First-principles data

CdRhF6 (space group R-3); DFT-r2SCAN; unit-cell volume (hexagonal axes, 24 atoms): 328.6 Å³; volume per atom: 13.69 Å³
CuAuF₅ (space group No. 2); DFT-r2SCAN; volume of the conventional unit cell: 95.76 Å³; number of formula units Z: 1